First-principles data

[MACE-MPA-0 (machine-learned potential)] In2Al2ScY3N8 (space group P2/m, no. 10) (remark: doubtful: the cell and its end members may not have kept one structure): mixing enthalpy with respect to P2/m Y3Sc3In2N8 and P2/m Y3Al3In2N8 = 26.98 meV per atom